First-principles data

Q: What does PBEsol give for cubic perovskite CsCaBr3 (Pm-3m, cubic)?
A: The lowest Γ-point phonon frequency excluding acoustic modes (imaginary reported as negative) is 28.67 cm⁻¹.

Task: estimate the PBEsol result for tetragonal NbRu2 (I4/mmm, tetragonal).
Answer: lowest Γ-point phonon frequency excluding acoustic modes (imaginary reported as negative) 74.55 cm⁻¹

Q: What does PET-OMAD-S+D3(BJ) (machine-learned potential) give for tetragonal LuVSe4 (I4_1/amd, tetragonal)?
A: The lowest Γ-point phonon frequency excluding acoustic modes (imaginary reported as negative) is -37.30 cm⁻¹.

Task: estimate the PBEsol result for 2H-SiC (P6_3mc, hexagonal) (+1.2% uniaxial strain along [0001]).
Answer: lowest Γ-point phonon frequency excluding acoustic modes (imaginary reported as negative) 253.8 cm⁻¹, orientation-averaged phonon thermal conductivity at 300 K 449.2 W/(m·K), κ_lat ⊥ c at 300 K 476.5 W/(m·K), lattice thermal conductivity in the c direction at 300 K 394.5 W/(m·K) and Tr(κL)/3 at 300 K with zero isotopic mass variance 506.9 W/(m·K)
Experimentally, SiC (6H, P63mc) has a thermal conductivity of 4.9 W/(cm K) (single crystal, in the basal plane, 300 K, n-type, N impurity 1e17 per cm3, longitudinal heat flow). Experimentally, unstrained SiC (4H, P63mc) has a thermal conductivity of 345 W/(m K) (single crystal, along c, 300 K, semi-insulating). Experimentally, unstrained SiC (hexagonal (listed as wurtzite), P63mc) has a thermal conductivity of 4.9 W/(cm K).

Task: estimate the PBEsol result for cubic K3AuO (Pm-3m, cubic) (at 1.5 GPa).
Answer: lowest Γ-point phonon frequency excluding acoustic modes (imaginary reported as negative) 54.22 cm⁻¹

Task: estimate the PET-OMAD-S (machine-learned potential) result for hexagonal Na (P6_3/mmc, hexagonal).
Answer: lowest Γ-point phonon frequency excluding acoustic modes (imaginary reported as negative) 56.67 cm⁻¹

Task: estimate the RPBE result for trigonal ordered Ga0.5Al0.5P (P3m1, trigonal).
Answer: lowest Γ-point phonon frequency excluding acoustic modes (imaginary reported as negative) 92.80 cm⁻¹

Task: estimate the PBEsol result for tetragonal RhCuIn2 (P4/mmm, tetragonal).
Answer: lowest Γ-point phonon frequency excluding acoustic modes (imaginary reported as negative) 102.9 cm⁻¹

Task: estimate the PBEsol result for tetragonal ordered Cd0.5Zn0.5Se (P-4m2, tetragonal).
Answer: lowest Γ-point phonon frequency excluding acoustic modes (imaginary reported as negative) 52.52 cm⁻¹, orientation-averaged phonon thermal conductivity at 300 K 7.240 W/(m·K), κ_lat ⊥ c at 300 K 7.379 W/(m·K), lattice thermal conductivity in the c direction at 300 K 6.962 W/(m·K) and Tr(κL)/3 at 300 K with zero isotopic mass variance 7.413 W/(m·K)

Q: What does LDA give for fluorite-type LuH2 (Fm-3m) (+2.25% biaxial strain in the (001) plane)?
A: The lowest Γ-point phonon frequency excluding acoustic modes (imaginary reported as negative) is 991.4 cm⁻¹.

Task: estimate the PET-OMAD-S (machine-learned potential) result for tetragonal TiAgGa2 (P4/mmm, tetragonal).
Answer: lowest Γ-point phonon frequency excluding acoustic modes (imaginary reported as negative) 108.6 cm⁻¹

Q: What does r2SCAN give for cubic Mg2Si (-1.5% biaxial strain in the (001) plane)?
A: The lowest Γ-point phonon frequency excluding acoustic modes (imaginary reported as negative) is 262.0 cm⁻¹.